When BiCuO4Ti (Pca2_1) is calculated with r2SCAN+rVV10, the cell volume is 374.6 Å³ and the number of formula units Z is 4.
We ran DFT (r2SCAN) on AgSi2As3 (Cc) and found that its unit-cell volume (24 atoms) is 533.6 Å³.
We ran PET-MAD-S 1.6 (machine-learned potential) on In2LaYZn2 (P-3m1) and found that its cell volume is 144.0 Å³ and its number of formula units Z is 1.
We ran SevenNet-0 (machine-learned potential) on Al2CaPd3 (P6/mmm) and found that its unit cell volume (6 atoms) is 108.6 Å³ and its volume per atom is 18.10 Å³.
We ran DFT (LDA) on Ga2NP (P-4m2) and found that its unit cell volume is 119.1 Å³ and its number of formula units Z is 2.
We ran hybrid DFT (HSE06) on Li8PoTe3 (Pm-3m) and found that its volume of the unit cell is 278.3 Å³ and its number of atoms in the cell is 12.
We ran DFT-PBEsol on C2MoSi (P3m1) and found that its unit-cell volume (Z = 1) is 45.91 Å³ and its volume per atom is 11.48 Å³.
We ran PET-OMat-S (machine-learned potential) on RbAuTe (Pmma) (remark: doubtful: it relaxed to a cell whose proportions differ from the given one's by over 8%) and found that its unit cell volume (Z = 2) is 235.8 Å³.